With r2SCAN, we obtain for monoclinic Ti₆Co₂N (P2₁/c, monoclinic) an energy above hull (E_hull) of 99 meV per atom, a cohesive energy per atom of 5.27 eV per atom, a density of states at the Fermi level of 0.74 per eV per atom, a band value of the electronic specific heat coefficient of 15.66 mJ/(mol K²) and a theoretical density of 5.47 g/cm³. With r2SCAN, we obtain for tetragonal CaAg₈Ga₄ (I4/mmm, tetragonal) an energy above hull (E_hull) of 31 meV per atom, a cohesive energy per atom of 2.93 eV per atom, a density of states at the Fermi level of 0.25 per eV per atom, a band value of the electronic specific heat coefficient of 7.7 mJ/(mol K²) and a theoretical density of 8.47 g/cm³. Calculations on orthorhombic Fe₃Co (Cmmm, orthorhombic) with r2SCAN yield a heat capacity at constant volume (50 K) of 9.6 J/(mol K), a heat capacity at constant volume (100 K) of 43.6 J/(mol K), a heat capacity at constant volume (200 K) of 78.8 J/(mol K), a heat capacity at constant volume (298 K) of 89.6 J/(mol K), a heat capacity at constant volume (600 K) of 97.2 J/(mol K) and a heat capacity at constant volume (1000 K) of 98.8 J/(mol K). Calculations on cubic HfS₂ (Fd3̄m, cubic) with r2SCAN yield a S_vib(50 K) of 10.8 J/(mol K), a S_vib(100 K) of 29.4 J/(mol K), a S_vib(200 K) of 64.2 J/(mol K), a S_vib(298 K) of 90.0 J/(mol K), a S_vib(600 K) of 139.5 J/(mol K) and a S_vib(1000 K) of 177.3 J/(mol K).